Calculated properties

| Crystal | Space group | Case | Functional | Remark | Result |
|---|---|---|---|---|---|
| SrSeO₃ | P2₁/c, no. 14 | O interstitial | DD-RSH-CAM | further charges may be stable | (0/2-) transition level above the valence band 4.89 eV; (0/2-) transition level below the conduction band 2.72 eV |
| PdGeS₃ | C2/m, no. 12 | Ge antisite on the S site, site multiplicity 4, Wyckoff letter i, coordinates 0.42, 0, 0.71 | r2SCAN+rVV10 with HSE06 band edges | further charges may be stable | (-/2-) double acceptor level above the valence band 1.89 eV; (-/2-) double acceptor level below the conduction band 0.34 eV |
| alpha-CaAlF₅ | - | F vacancy, Wyckoff site 8f, x = 0.22, y = 0.02, z = 0.61 | HSE06 | - | (+/0) donor level above the valence band 7.29 eV; (+/0) donor level below the conduction band 2.34 eV; (0/-) acceptor level above the valence band 8.09 eV; (0/-) acceptor level below the conduction band 1.55 eV |
| wurtzite GaN | P63mc | Sn on Ga's site next to a vacancy of Ga | r2SCAN | - | (+/0) donor level above the valence band 0.37 eV; (0/-) acceptor level above the valence band 1.02 eV; (-/2-) double acceptor level above the valence band 1.44 eV |
| AuOF | R-3 | N on O's site | r2SCAN with HSE06 band edges | - | (0/-) acceptor level above the valence band 2.58 eV; (0/-) acceptor level below the conduction band 0.65 eV |
| β-Ga₂O₃ | - | pair made of an O interstitial and S replacing O | PBE0 | S_O–O_i(+4) can rearrange into a lower defect; S_O–O_i(+4) may not be converged; S_O–O_i(+2) has rearranged away from the named sites; the host may rearrange around S_O–O_i(+4) | (4+/2+) transition level above the valence band 0.72 eV |
| α-Al2O3 | R-3c | Zn on Al's site next to a vacancy of Al | r2SCAN | Zn_Al–v_Al(+1) can rearrange into a lower defect; Zn_Al–v_Al(0) can rearrange into a lower defect; Zn_Al–v_Al can rearrange into a lower defect | (+/0) donor level above the valence band 0.29 eV |
| Ba(OH)Br | Pnma, no. 62 | Br antisite on the O site | HSE06 | - | (+/-) transition level above the valence band 4.15 eV; (+/-) transition level below the conduction band 1.60 eV |
| AgBiS2 | R-3m | S vacancy | r2SCAN with HSE06 band edges | further charges may be stable | (2+/0) transition level above the valence band 0.55 eV; (2+/0) transition level below the conduction band 0.56 eV |
| zircon LuVO₄ | - | vanadium antisite on the Lu site | HSE06 | - | (2+/+) double donor level above the valence band 0.85 eV; (2+/+) double donor level below the conduction band 3.63 eV; (+/0) donor level above the valence band 1.82 eV; (+/0) donor level below the conduction band 2.66 eV; (0/-) acceptor level above the valence band 4.01 eV; (0/-) acceptor level below the conduction band 0.47 eV |
| chalcopyrite AgGaSe2 | I-42d | Se vacancy | r2SCAN with HSE06 band edges | - | (2+/0) transition level above the valence band 0.56 eV; (2+/0) transition level below the conduction band 0.84 eV; (0/-) acceptor level above the valence band 0.98 eV; (0/-) acceptor level below the conduction band 0.42 eV |
| ordered AgAlTe₁.₅S₀.₅ | C2, no. 5 | F replacing Te, Wyck. 2a, frac. coords. 0 0.7 0 | HSE06 | - | (+/-) transition level above the valence band 1.36 eV; (+/-) transition level below the conduction band 0.79 eV |